Calculated properties

epsilon-Bi2O3 (Pccn), Pb on Bi's site by DD-RSH-CAM → transition level above valence band (+1/-1) 1.35 eV, transition level below conduction band (+1/-1) 2.60 eV
Rb₃PrPm₂S₆ (C2/m) by r2SCAN+rVV10 → electron density of states mass 1.4 m_e, effective density of conduction states at 300 K 4e+19 per cm³, distance to the next conduction band 0.45 eV, hole mass 0.99 m_e, hole density of states mass 1.8 m_e, effective density of valence states at 300 K 6.1e+19 per cm³